Computed values

| Compound | Symmetry | Theory | Result |
|---|---|---|---|
| intermetallic WFeBi<sub>2</sub> | Cm | r2SCAN+rVV10 | volume of the unit cell (Z = 40) 3947 Å³ |
| silver mercury gallium sulfide AgHg<sub>2</sub>GaS<sub>4</sub> | I-42m | LDA | unit cell volume (Z = 2) 360.8 Å³ |